Calculated properties

monoclinic Yb$_5$O$_{10}$Se$_2$Cl$_3$ (space group C2/m) / r2SCAN meta-GGA / energy above the hull (EAH): 0.0 meV/atom / cohesive energy per atom: 4.92 eV atom⁻¹ / calculated density: 6.91 g/cm3 / formation energy per atom including spin-orbit coupling: -2.572 eV atom⁻¹
monoclinic Zn$_3$Mo$_2$O$_9$(001) on a cubic SrCl$_2$(110) substrate / r2SCAN+rVV10 / W$_{sep}$: 0.546 J/m^2 / shortest distance across the interface: 2.26 Å / interfacial dipole shift: 1.82 eV
Ti2MoGe2 (space group P4/mbm), (100) surface, 13.2 Å film / HSE12 / workfunction: 4.45 eV
IrBO3 (space group R-3c) / DFT-LDA (remark: doubtful: it includes the strain energy of another functional's geometry) / ΔH$_f$: -1.74 eV atom⁻¹
LiYF$_4$(112) covered by Pt(111) / r2SCAN+rVV10 (remark: this method failed a lab check: a work of adhesion's change between two substrates) / W$_{sep}$: 0.490 J/m^2 / work of adhesion (capped at twice the metal surface energy): 0.491 J/m^2 / contact angle θ: 140 deg
CaCuF5 (space group C2/c) / r2SCAN meta-GGA / bulk modulus: 74 GPa
orthorhombic Ga$_2$MnTeO$_8$ (space group Cmmm) / r2SCAN+U / effective mass of electrons: 5.30 mₑ
Fm-3m TiN(100) on Fm-3m Tl2PtCl6(100) / r2SCAN+rVV10 / shortest distance across the interface: 2.62 Å / interfacial dipole shift: -1.96 eV
BaMnP2O7 (space group P21/c) / r2SCAN+U / energy above the hull (EAH): 0.0 meV/atom / calculated density: 3.92 g/cm3
GaAlN2 (space group I-42d), electrons / r2SCAN + SOC / highest power factor normalised by the relaxation time at 600 K with a Seebeck coefficient of magnitude no less than 100 microvolts per K: 5.8 ×10¹⁰ W/(m K² s) / highest power factor normalised by the relaxation time at 900 K with a Seebeck coefficient of magnitude no less than 100 microvolts per K: 16 ×10¹⁰ W/(m K² s)
monoclinic ZrHf$_4$S$_8$Te$_2$ (space group C2/m), at 2 GPa / vdW-DF / DOS within ~0.4 eV of E$_F$: 0.191 states/eV per atom
Po2Te3 (space group R-3m) / r2SCAN+rVV10 / ΔH$_f$: 0.02 eV atom⁻¹
TiNi2In (space group Fm-3m) / r2SCAN meta-GGA (remark: without LO-TO splitting) / highest Γ-point phonon frequency: 228 1/cm
AcIO5 (space group C2/c) / r2SCAN meta-GGA / energy above the hull (EAH): 48 meV/atom / cohesive energy per atom: 4.27 eV atom⁻¹ / calculated density: 6.35 g/cm3 / formation energy per atom including spin-orbit coupling: -1.543 eV atom⁻¹
cubic zirconium(IV) oxide, holes in the valence band / HSE06 + SOC / maximum power factor per unit relaxation time (PF/τ) at 300 K: 28 ×10¹⁰ W/(m K² s) / maximum power factor per unit relaxation time (PF/τ) at 600 K: 80 ×10¹⁰ W/(m K² s) / maximum power factor per unit relaxation time (PF/τ) at 900 K: 130 ×10¹⁰ W/(m K² s)
Pm-3m ZrIr3(110) on Pnma GdScO3(100) / r2SCAN+rVV10 with HSE06 band edges (remark: this method failed a lab check: a barrier's change between two metals on one substrate; 4f levels left out) / electron barrier height: 2.72 eV / hole barrier height: 3.56 eV